First-principles data

We ran r2SCAN+rVV10 on cadmium selenide (CdSe) (#160) and found that its computed band gap is 1.06 eV. In experiments on CdSe (phase not stated), the band gap is 1.7 eV (n-type electrode).
We ran r2SCAN+rVV10 shifted to the HSE06 gap on GaF$_{3}$·3H$_{2}$O (#160) and found that its refractive index at 589 nm (across c) is 1.46 and its refractive index at 589 nm (along c) is 1.40.